DFT results

Formula; Space group; Functional; Localized surface plasmon resonance quality factor −ε_1/ε_2 at 633 nm; Percentage of solar radiation absorbed by an opaque slab [%]; T_lum (film thickness 10 nm) [%]; Width of the hyperbolic region [eV]; Average interband ε₂ between 800 and 2500 nm
ordered Sn₀.₂Ge₀.₈Te; #71; r2SCAN+rVV10; 0.88; 23; 9; 0.00; 81